First-principles data

r2SCAN predicts that sulvanite NbCu$_3$S$_4$ has a cell volume V of 165.3 Å³ and a number of atoms in the cell of 8.
BEEF-vdW predicts that SnGe$_6$C (space group Cm) has a cell volume V of 355.8 Å³, a number of formula units Z of 2 and a volume per atom of 22.24 Å³.
HSE06 gives In$_4$AuCu (space group I422) a cell volume V of 254.1 Å³ and a number of formula units Z of 2.
PBEsol gives Pd$_2$EuSrAs$_2$ (space group Imm2) a cell volume V of 529.7 Å³ and a number of atoms in the cell of 24.
MS2 gives D019 Fe$_3$Ge (space group P6$_3$/mmc) a cell volume V of 93.59 Å³ and a number of atoms in the cell of 8.
HSE06 predicts that TiLiNaTeO$_6$ (space group R3) has a cell volume V (hexagonal axes) of 361.8 Å³ and a number of formula units Z of 3.
SevenNet-l3i5 (machine-learned potential) predicts that Ag$_4$Zr (space group C2/m) has a cell volume V of 187.6 Å³ and a number of atoms in the cell of 10.
PBE gives TaAlO$_4$ (space group Cmc2$_1$) a cell volume V (24 atoms) of 294.0 Å³.
r2SCAN predicts that TaSi (space group P2$_1$3) has a cell volume V (Z = 4) of 126.5 Å³ and a volume per atom of 15.81 Å³.
r2SCAN+U predicts that VCr$_2$BaO$_6$ (space group Cmcm) has a cell volume V (Z = 4) of 555.6 Å³ and a volume per atom of 13.89 Å³.
PET-MAD-S 1.6 (machine-learned potential) gives Mo3Te4 (space group R-3) a cell volume V (hexagonal axes, Z = 6) of 1107 Å³ and a volume per atom of 26.35 Å³.
HSE06 gives Zn$_2$CdSe$_2$S (space group Cc) a cell volume V of 572.1 Å³, a number of atoms in the cell of 24 and a volume per atom of 23.84 Å³.
SevenNet-0 (machine-learned potential) predicts that CsBe4As2P (space group C2/m) has a cell volume V (16 atoms) of 291.1 Å³ and a volume per atom of 18.19 Å³.
r2SCAN+U gives Zn4FeScO7 (space group R3m) a cell volume V (hexagonal axes) of 454.7 Å³ and a number of formula units Z of 3.
r2SCAN+rVV10 predicts that PdSeBr$_2$ (space group P$\bar{1}$) has a cell volume V of 203.3 Å³, a number of formula units Z of 2 and a volume per atom of 25.41 Å³.
EAM (force field) predicts that Fe2CoNi2 (space group I4mm) has a cell volume V (10 atoms) of 112.3 Å³.
LDA predicts that SnIn$_2$HgMg$_2$ (space group Pm) has a cell volume V of 265.9 Å³ and a number of atoms in the cell of 12.
PBE predicts that NbGaCs$_4$Br$_{12}$ (space group R$\bar{3}$m) has a cell volume V (hexagonal axes, Z = 3) of 2120 Å³.
HSE06 predicts that AlTa$_2$C (space group R3m) has a cell volume V (hexagonal axes) of 171.1 Å³ and a number of atoms in the cell of 12.
r2SCAN+rVV10 gives CdBa$_2$O$_2$I$_2$ (space group C2/m) a cell volume V of 395.1 Å³ and a number of atoms in the cell of 14.
PBE predicts that PbSi2CGe2 (space group P3m1) has a cell volume V (6 atoms) of 127.3 Å³ and a volume per atom of 21.21 Å³.
PBEsol predicts that CrAuO$_2$ (space group R$\bar{3}$m) has a cell volume V (hexagonal axes) of 138.7 Å³ and a number of formula units Z of 3.
r2SCAN gives Fe$_5$TiB$_2$ (space group Immm) (remark: doubtful) a cell volume V (16 atoms) of 171.1 Å³.
PBEsol predicts that Sr2ZnCdO2Se2 (space group Cm) has a cell volume V (16 atoms) of 348.8 Å³.